Computed values

At the r2SCAN+rVV10 level, ordered Ga0.8Al0.2Sb (space group R3m) shows a Δa/a (%) per 1% ΔV/V of 0.34 and a percent change in lattice parameter c per 1% change in volume of 0.33. According to r2SCAN+rVV10, InPSeS3 (space group P1) has a Δa/a (%) per 1% ΔV/V of 0.42, a percentage b-axis strain at 1% volumetric strain of 0.51 and a percent change in lattice parameter c per 1% change in volume of 0.25. At the r2SCAN+rVV10 level, BaSb3 (space group C2/m) shows a Δa/a (%) per 1% ΔV/V of 0.31, a percentage b-axis strain at 1% volumetric strain of 0.33 and a percent change in lattice parameter c per 1% change in volume of 0.37. At the r2SCAN level, Al2SrGe2 (space group P-3m1) shows a Δa/a (%) per 1% ΔV/V of 0.31 and a percent change in lattice parameter c per 1% change in volume of 0.39.